DFT results

Sn₃IrS₈ [#166]
functional: r2SCAN+rVV10
interband contribution to ε2 at 0.5 eV: 7.2
interband contribution to ε2 at 0.75 eV: 2.9
interband contribution to ε2 at 1 eV: 3.5
interband contribution to ε2 at 1.25 eV: 2.4
interband contribution to ε2 at 1.5 eV: 0.77
interband contribution to ε2 at 2 eV: 1.9

LaMgNiGa2 [Imm2]
functional: r²SCAN
interband contribution to ε2 at 3 eV: 12
interband contribution to ε2 at 5 eV: 6.3

Sc₄CO [#74]
functional: r²SCAN
interband contribution to ε2 at 0.5 eV: 26
interband contribution to ε2 at 0.75 eV: 24
interband contribution to ε2 at 1 eV: 26
interband contribution to ε2 at 1.25 eV: 14
interband contribution to ε2 at 1.5 eV: 14
interband contribution to ε2 at 2 eV: 11

CaLaCuSi₃ [#69]
functional: r²SCAN
interband contribution to ε2 at 0.5 eV: 18
interband contribution to ε2 at 0.75 eV: 18
interband contribution to ε2 at 1 eV: 15
interband contribution to ε2 at 1.25 eV: 14
interband contribution to ε2 at 1.5 eV: 17
interband contribution to ε2 at 2 eV: 17

PdAl₃ [#11]
functional: r²SCAN
interband contribution to ε2 at 0.5 eV: 64
interband contribution to ε2 at 0.75 eV: 63
interband contribution to ε2 at 1 eV: 57
interband contribution to ε2 at 1.25 eV: 48
interband contribution to ε2 at 1.5 eV: 36
interband contribution to ε2 at 2 eV: 28

Th₂Pd [#140]
functional: r²SCAN
interband contribution to ε2 at 0.5 eV: 135
interband contribution to ε2 at 0.75 eV: 84
interband contribution to ε2 at 1 eV: 60
interband contribution to ε2 at 1.25 eV: 56
interband contribution to ε2 at 1.5 eV: 45
interband contribution to ε2 at 2 eV: 28

ZrPt₃Zn₂ [#164]
functional: r²SCAN
interband contribution to ε2 at 3 eV: 13
interband contribution to ε2 at 5 eV: 8.8

Zr₂Co₃Ge [#166]
functional: r²SCAN
interband contribution to ε2 at 0.5 eV: 70
interband contribution to ε2 at 0.75 eV: 46
interband contribution to ε2 at 1 eV: 39
interband contribution to ε2 at 1.25 eV: 39
interband contribution to ε2 at 1.5 eV: 35
interband contribution to ε2 at 2 eV: 22

rock-salt LuS [#225]
functional: r²SCAN
interband contribution to ε2 at 3 eV: 1.7
interband contribution to ε2 at 5 eV: 3.2

BaZr₂S₄ [#63]
functional: r²SCAN
interband contribution to ε2 at 3 eV: 4.7
interband contribution to ε2 at 5 eV: 7.1

Ni₃Cu [#139]
functional: r²SCAN
interband contribution to ε2 at 0.5 eV: 92
interband contribution to ε2 at 0.75 eV: 67
interband contribution to ε2 at 1 eV: 43
interband contribution to ε2 at 1.25 eV: 33
interband contribution to ε2 at 1.5 eV: 27
interband contribution to ε2 at 2 eV: 17

Mg₈Pd₂In [#12]
functional: r²SCAN
interband contribution to ε2 at 3 eV: 7.0
interband contribution to ε2 at 5 eV: 2.6